CaMgSnO₄ (Imma, no. 74) / DFT-r2SCAN / largest phonon frequency in the Brillouin zone 701 1/cm / highest longitudinal-optic mode frequency at the Brillouin zone centre 701 1/cm / centroid of the phonon DOS 353 1/cm / Debye temperature from the mean phonon frequency 677 K / largest phonon DOS gap 0 1/cm / phonon zero-point energy EZP 65.6 meV per atom
AgCuF₄ (P2₁/c, no. 14) / DFT-r2SCAN (remark: may be too low, without LO-TO splitting) / largest phonon frequency in the Brillouin zone 539 1/cm
Zr3Rh4 (R-3) / DFT-r2SCAN / largest phonon frequency in the Brillouin zone 225 1/cm / centroid of the phonon DOS 139 1/cm / Debye temperature from the mean phonon frequency 267 K / largest phonon DOS gap 0 1/cm / phonon zero-point energy EZP 25.9 meV per atom / specific heat at constant volume at 298 K 0.244 J/g·K
sodium diselenide (P6₃/mmc, no. 194) / r2SCAN+rVV10 / largest phonon frequency in the Brillouin zone 252 1/cm / centroid of the phonon DOS 134 1/cm / Debye temperature from the mean phonon frequency 256 K / largest phonon DOS gap 23 1/cm / phonon zero-point energy EZP 24.9 meV per atom / specific heat at constant volume at 298 K 0.470 J/g·K
BeS (P63mc) / DFT-r2SCAN / largest phonon frequency in the Brillouin zone 673 1/cm / highest longitudinal-optic mode frequency at the Brillouin zone centre 673 1/cm / centroid of the phonon DOS 405 1/cm / Debye temperature from the mean phonon frequency 778 K / largest phonon DOS gap 125 1/cm / phonon zero-point energy EZP 75.4 meV per atom
SrBOF₃ (P2₁/c, no. 14) / DFT-r2SCAN / largest phonon frequency in the Brillouin zone 1268 1/cm / centroid of the phonon DOS 429 1/cm / Debye temperature from the mean phonon frequency 824 K / largest phonon DOS gap 47 1/cm / phonon zero-point energy EZP 79.8 meV per atom / specific heat at constant volume at 298 K 0.617 J/g·K
FeC2O4·2H2O (C2/c) / r2SCAN+U+rVV10 / largest phonon frequency in the Brillouin zone 3551 1/cm / highest longitudinal-optic mode frequency at the Brillouin zone centre 3551 1/cm / centroid of the phonon DOS 907 1/cm / Debye temperature from the mean phonon frequency 1741 K / largest phonon DOS gap 1603 1/cm / phonon zero-point energy EZP 168.8 meV per atom
yttrium nickel borocarbide (I4/mmm, no. 139) / DFT-r2SCAN / largest phonon frequency in the Brillouin zone 1277 1/cm / centroid of the phonon DOS 383 1/cm / Debye temperature from the mean phonon frequency 735 K / largest phonon DOS gap 425 1/cm / phonon zero-point energy EZP 71.2 meV per atom / specific heat at constant volume at 298 K 0.470 J/g·K [expt.: Debye temperature 525 K (300 K, from elastic constants, RVS)]